crystal & symmetry & theory & r2SCAN frequency of the lowest optical mode at Γ (negative values denote imaginary frequencies) [cm⁻¹] & highest zone-centre mode frequency from r²SCAN, neglecting LO–TO splitting [cm⁻¹] & lowest wavenumber of the cell-doubling phonons calculated with r2SCAN (negative if imaginary) [cm⁻¹] & softest unstable phonon frequency calculated with the r2SCAN functional (negative, or 0 if there is none) [cm⁻¹] & r²SCAN maximum phonon frequency ω$_{max}$ [cm⁻¹] & mode-averaged phonon frequency ω$_{avg}$ from the r2SCAN meta-GGA [cm⁻¹] \\
\hline
PdTl$_2$As$_4$Se$_8$ & P$\bar{1}$ & r2SCAN+rVV10, harmonic & 28 & 264 & 13 & 0 & 268 & 127 \\